HSE06 run on Hf2ZrN4 [Cmcm, orthorhombic], Zr 3d5/2 finished: E_B measured from E_VBM = 178.86 eV
HSE06 run on Ge4Se3S [P-1], S 2p3/2 core level finished: E_B measured from E_VBM = 161.13 eV
HSE06 run on MgCd3Te4 [P-43m, cubic], Mg 2p3/2 finished: E_B measured from E_VBM = 49.56 eV
r²SCAN run on c-Zr3N4 [I-43d, cubic], Zr 3d, reference: zirconium, in space group 194 finished: E_B measured from E_VBM = 179.79 eV, core-level binding energy shift = 0.99 eV, initial-state term of the binding energy shift ΔE_B = -0.18 eV, relaxation contribution to the binding energy shift = 1.18 eV